First-principles data

We ran r2SCAN+rVV10 on K2MgSiTe4 (I-42m, tetragonal) and found that its field gradient Vzz (K) is 1.88 ×10²¹ V/m², its field gradient's asymmetry (K) is 0.53, its quadrupole coupling size (K) is 2.75 MHz, its highest NQR line (K) is 1.44 MHz, its field gradient Vzz (Mg) is -0.72 ×10²¹ V/m² and its field gradient's asymmetry (Mg) is 0.00.

We ran DFT-r2SCAN on CuMnPu2O8 (Cmmm, orthorhombic) and found that its states at Fermi level with spin-orbit coupling is 0.36 per eV per atom.

We ran r2SCAN+rVV10 on RbNaPu2Br8 (P2/m) and found that its net magnetic moment is 0.0 μB/atom.

We ran DFT-r2SCAN on the (0001) surface of La3BiO6 (R-3, rhombohedral) and found that its surface energy is 0.6 J/m2.

When Cr2Te3 (P-31c, trigonal) is calculated with DFT-r2SCAN, the unscreened plasma energy of free electrons is 1.73 eV, the least unscreened plasma energy over polarisations is 1.56 eV, the lowest plasmon is 17.88 eV, the sunlight absorbed by an opaque piece is 60 %, the daylight through a 10 nm film is 39 % and the width of hyperbolic range is 0.00 eV.

We ran r2SCAN+D4 on ordered NaCuBr0.5Cl0.5I (P3m1, trigonal) (m/n superlattice, m = 1, n = 1) and found that its mean electron effective mass is 0.26 m_e.

When Hf2Ni2Al (Cmmm) is calculated with DFT-r2SCAN, the absorption of a small sphere in water (400 to 700 nm) is 15 μm²/μm³ and the absorption of a small sphere in water (700 to 1350 nm) is 5.0 μm²/μm³.

When the (100) surface of YRhAu2 (I4/mmm, tetragonal) (6.0-Å-thick slab) is calculated with DFT (LDA), the surface energy is 2.0 J/m2.

When Na3PaTi2S6 (C2/m, monoclinic) is calculated with DFT-r2SCAN, the energy above hull is 19 meV/atom, the cohesive energy is 4.73 eV/atom, the density is 4.05 g/cm³ and the formation energy with spin-orbit coupling is -1.672 eV/atom.

When hole transport in HgGaSbTe (R3m, rhombohedral) is calculated with HSE06+SOC, the highest power factor over relaxation time (with a coefficient of at least 100 microvolt per K, 300 K) is 2.4 ×10¹⁰ W/(m K² s) and the highest power factor over relaxation time (with a coefficient of at least 100 microvolt per K, 600 K) is 11 ×10¹⁰ W/(m K² s).

We ran DFT-r2SCAN on CaAu2Ag2 (I4/mmm, tetragonal) and found that its density of states within about 0.2 eV of the Fermi level is 0.339 states/eV per atom, its Drude plasma energy (mean over directions) is 5.874 eV, its Drude plasma energy (in the basal plane) is 4.697 eV, its Drude plasma energy (along c) is 7.707 eV, its resistivity times mean free path, ρλ (mean over directions) is 14.10 10⁻¹⁶ Ω m² and its resistivity times mean free path, ρλ (in the basal plane) is 22.51 10⁻¹⁶ Ω m².

When Ag2AlSbS4 (P1, triclinic) is calculated with DFT-HSE06, the computed least direct gap is 2.17 eV, the computed band gap with spin-orbit coupling is 1.79 eV and the computed least direct gap with spin-orbit coupling is 2.10 eV.

We ran r2SCAN shifted to the HSE06 gap on Sn(AsO4)F (Pnma, orthorhombic) and found that its refractive index at long wavelengths is 1.70, its electronic permittivity is 2.88, its refractive index at 589 nm is 1.72, its birefringence at long wavelengths is 0.046, its birefringence at 589 nm is 0.051 and its Abbe number is 44.

When NpH2F4 (P2/m, monoclinic) is calculated with r2SCAN+rVV10, the electrons per atom (filled shells, F 2p) is 5.4 and the band centre from the valence band top (filled shells, F 2p) is -4.27 eV.

We ran DFT-r2SCAN on a self-trapped hole in Cu2MgSiS4 (I-42m) (remark: no self-trapped carrier was found) and found that its trapping energy is 0.00 eV.

We ran r2SCAN+rVV10 on LaYTe6 (Amm2, orthorhombic) (remark: metallic, and in good metals electrons carry most of the heat) and found that its bulk over shear modulus is 1.80, its longitudinal sound speed is 3.42 km/s, its transverse sound speed is 1.93 km/s, its mean sound speed is 2.15 km/s, its Debye temperature is 203 K and its minimum lattice thermal conductivity is 0.41 W/(m K).

We ran r2SCAN+rVV10 on NiHfCl6 (P-31c) (remark: without scattering by spins) and found that its lattice thermal conductivity along a at 300 K by the Boltzmann equation in r2SCAN is 3.02 W/(m K), its lattice thermal conductivity along b at 300 K by the Boltzmann equation in r2SCAN is 3.02 W/(m K), its lattice thermal conductivity along c at 300 K by the Boltzmann equation in r2SCAN is 0.77 W/(m K), its mean lattice thermal conductivity with one isotope of each element at 300 K by the Boltzmann equation in r2SCAN is 2.29 W/(m K) and its lattice thermal conductivity in r2SCAN with dispersion forces at 300 K in the best direction is 3.0 W/(m K).

We ran DFT-r2SCAN on K2Tl2PtO6 (C2/m, monoclinic) and found that its elastic constant (C11) is 170 GPa, its elastic constant (C12) is 69.8 GPa, its elastic constant (C13) is 34.2 GPa, its elastic constant (C22) is 172 GPa, its elastic constant (C23) is 28.0 GPa and its elastic constant (C33) is 89.9 GPa.

When a-Fe76Co13Ta11 (at.%) is calculated with DFT-r2SCAN (remark: a learned potential made the glass; some cells are partly ordered; this method failed its lab check), the vibrational thermal conductivity at 300 K is 0.74 W/(m K).

We ran r2SCAN with HSE06 band edges on H at an interstitial site in Sr2GeO4 (Pna2_1, orthorhombic) (at the allowed chemical potentials that minimize its formation energy) and found that its formation energy with Fermi level in mid gap is 0.64 eV.

We ran DFT-r2SCAN on Ru2PdGa3 (P4/mmm) and found that its formation energy is -0.5 eV/atom.

We ran DFT-r2SCAN on Y2Si3 (Cmcm, orthorhombic) and found that its absorption of a small sphere in water (400 to 700 nm) is 17 μm²/μm³ and its absorption of a small sphere in water (700 to 1350 nm) is 4.7 μm²/μm³.

When H at an interstitial site in MgZn2As2 (P-3m1, trigonal) is calculated with r2SCAN, against HSE06's band edges, the defect's donor level, below the conduction-band bottom is 0.02 eV, the defect's acceptor level, above the valence-band top is 0.66 eV, the defect's deepest level, from the nearer band edge is 0.02 eV and the formation energy of interstitial H⁺ at the valence-band top is 1.46 eV.

We ran DFT (LDA) on the (101) surface of Ca9In4 (I4/m) (4.9 Å film) and found that its work function is 2.4 eV.

When Zn7V3O12(SO4)(OH)3 (P63mc) is calculated with DFT-r2SCAN, the volume is 11 Å³/atom.

We ran r2SCAN+rVV10 with HSE06 band edges on interstitial Te in KNaTe (Pnma) (in the growth that favours it most) and found that its formation energy with Fermi level at valence band top (charge +2) is 0.90 eV, its formation energy with Fermi level at valence band top (charge +1) is 0.94 eV, its formation energy with Fermi level at valence band top (charge 0) is 1.38 eV, its formation energy with Fermi level at valence band top (charge -1) is 4.16 eV and its formation energy with Fermi level at valence band top (charge -2) is 6.51 eV.

When tetragonal Sn(101) deposited on cubic ScB12(110) is calculated with r2SCAN+rVV10, the shortest distance across is 2.32 Å.

When Y2BiSbS6 (Pm, monoclinic) is calculated with DFT-r2SCAN (remark: doubtful), the hole mass (harmonic mean over directions) is 0.733 m_e.

When NiLiAs (F-43m) is calculated with DFT-r2SCAN, the density of states within about 0.2 eV of the Fermi level is 0.560 states/eV per atom, the mean Fermi velocity is 6.637 10⁵ m/s, the shear modulus (Hill average) is 33.89 GPa, the Young's modulus (Hill average) is 90.99 GPa, the elastic constant C11 is 137.9 GPa and the elastic constant C12 is 75.55 GPa.

When MgS2 (Pa-3, cubic) (+2% biaxial (001) strain at constant perpendicular cell length) is calculated with r2SCAN0, the computed band gap is 4.6 eV.

When RbInSnBr6 (P312, trigonal) is calculated with DFT-HSE06, the computed least direct gap is 3.16 eV, the computed band gap with spin-orbit coupling is 2.73 eV and the computed least direct gap with spin-orbit coupling is 3.12 eV.

When NiFe2Cl8 (C2/m, monoclinic) is calculated with r2SCAN+U+rVV10, the net magnetic moment is 0.0 μB/atom.